Simulation summary

r²SCAN run on Ba₄Pd₄Li₃CuZn₄ (R3m) finished: cell volume (hexagonal axes, 48 atoms) = 1154 Å³, volume per atom = 24.05 Å³
HSE06 run on Mo₃Ru₃Ga₂ (R3m) finished: cell volume (hexagonal axes, Z = 3) = 341.9 Å³, volume per atom = 14.24 Å³
LDA run on Ge₃Si (P6₃mc) finished: cell volume = 172.4 Å³, number of formula units Z = 2, volume per atom = 21.55 Å³
r2SCAN+rVV10 run on Hg₃ZrTe₂Br₆ (P2₁/c) finished: cell volume (48 atoms) = 1579 Å³
r2SCAN+U run on KFePO₄ (P1̄) finished: cell volume (14 atoms) = 198.0 Å³
r²SCAN run on Ni₃BeZn₂ (P4/mmm) finished: cell volume = 127.2 Å³, number of formula units Z = 2
PBEsol run on Rb₄SeTe (P4/mmm) finished: cell volume = 275.4 Å³, number of formula units Z = 1, volume per atom = 45.90 Å³
PBEsol run on Sr₃STeSe (P2/m) finished: cell volume (Z = 2) = 369.4 Å³